Simulation summary

[r2SCAN+D3(BJ)] cinnabar (mercury sulfide) (space group P3221): unit cell volume = 144.9 Å³, number of atoms in the cell = 6
[r2SCAN] rhombohedral niobium gallium carbide (space group R-3m): unit cell volume (hexagonal axes) = 175.2 Å³, number of atoms in the cell = 12, volume per atom = 14.60 Å³
[r2SCAN] SnAs4O12 (space group Pbcn): unit cell volume = 1102 Å³, number of formula units Z = 4, volume per atom = 16.20 Å³
[rev-vdW-DF2] orthorhombic La3Ni (space group Pnma): unit cell volume = 467.2 Å³, number of formula units Z = 4
[MACE-MPA-0 (machine-learned potential)] monoclinic ordered MnHgSe0.5Te1.5 (space group Cm): unit cell volume (16 atoms) = 536.3 Å³
[PET-MAD-S 1.6 (machine-learned potential)] ZrTa2B (space group C2/m): unit cell volume = 136.0 Å³, number of atoms in the cell = 8, volume per atom = 17.00 Å³
[BEEF-vdW] rhombohedral ordered GaAs0.8Sb0.2 (space group R3m): unit cell volume (hexagonal axes) = 762.4 Å³, number of atoms in the cell = 30
[r2SCAN+D3(BJ)-ATM] monoclinic Al6TaTi4W (space group C2/m): unit cell volume = 376.8 Å³, number of atoms in the cell = 24
[r2SCAN] Sc3Zr3N2S4 (space group R3m): unit cell volume (hexagonal axes) = 564.5 Å³, number of atoms in the cell = 36
[BEEF-vdW] LaTiNi2Ge2 (space group P-3m1): unit cell volume = 106.2 Å³, number of atoms in the cell = 6
[r2SCAN] Ga3PSe3 (space group Pmn21): unit cell volume (14 atoms) = 332.2 Å³
[PBEsol] tetragonal Al2Fe2PtRhTi2 (space group P-4m2) (remark: doubtful): unit cell volume = 105.2 Å³, number of atoms in the cell = 8